Calculated properties

Al2In2PAsSb2 in Cm, -1% uniaxial strain along [100] / DFT-PBEsol / calculated band gap 0.00 eV
Tb3AlS6 in Cmc21 / hybrid DFT (HSE06) (remark: 4f levels left out) / calculated band gap 3.11 eV
orthorhombic SnTiPb2O6 in Pmm2, orthorhombic, same cell size and shape as Ba2TiSnO6 / B3LYP+SOC / calculated band gap 3.64 eV
rhombohedral TiCuNS in R-3m, rhombohedral, P = 16 GPa / hybrid DFT (HSE06) / calculated band gap 0.68 eV
rhombohedral Pb2RuSrO6 in R-3, rhombohedral / revTPSS / calculated band gap 0.00 eV
tetragonal Al4PAs2Sb in I-42m, tetragonal, +2% [100] uniaxial strain / hybrid DFT (HSE06) / calculated band gap 1.75 eV
orthorhombic ZrHfSi2 in Amm2, orthorhombic / hybrid DFT (HSE06) / calculated band gap 0.00 eV
WRh3 in P63/mmc, (10-11) surface, 12.7 Å film / DFT (r2SCAN) / calculated band gap 0.00 eV
HfTiSi4C6 in Cm / DFT (r2SCAN) / calculated band gap 0.98 eV
monoclinic Cr4Ba3Na2F20 in P21/c, monoclinic / hybrid DFT (HSE06) / calculated band gap 5.48 eV
Ga4PAsSb2 in I-42m / GW (G₀W₀@HSE06) / calculated band gap 1.28 eV
monoclinic ZrNF in P21/c, monoclinic / hybrid DFT (HSE06) / calculated band gap 3.29 eV
trigonal In2Pd4Mg3 in P-3m1, trigonal / DFT (r2SCAN) / calculated band gap 0.00 eV
monoclinic Al3Ga2P5 in Cm, monoclinic / hybrid DFT (HSE06) / calculated band gap 2.28 eV
hexagonal Pd3Ni in P63/mmc, hexagonal / hybrid DFT (HSE06) / calculated band gap 0.00 eV
Be2PH in R-3m / TASK / calculated band gap 2.71 eV